DFT results

[r2SCAN meta-GGA] Na2Pd2Sb in No. 15: plasma energy in r2SCAN = 2.67 eV, resistivity at 300 K of a square wire 8 nm wide in r2SCAN = 65.3 μΩ cm, phonon-limited resistivity at 77 K by Ziman's formula in r2SCAN = 6.08 μΩ cm, Drude lifetime of the electrons at 300 K in r2SCAN = 23.1 fs, rise of the phonon-limited resistivity with temperature at 300 K in r2SCAN = 0.346 % per K, ratio of the highest to the lowest resistivity by direction = 3.24
[the bands' velocities (r²SCAN, with PBEsol's spin-orbit correction)] Sc3IrO in No. 63: plasma energy in r2SCAN = 2.04 eV